Formula; Space group; Case; Method; Result
NaYbAsS4; Ama2; -; r2SCAN; "energy above hull 91 meV/atom; cohesive energy 3.63 eV/atom; density 4.17 g/cm³; formation energy with spin-orbit coupling -1.082 eV/atom"
CuHg2Te3; Imm2; (112) surface; r2SCAN+rVV10; surface energy 0.39 J/m2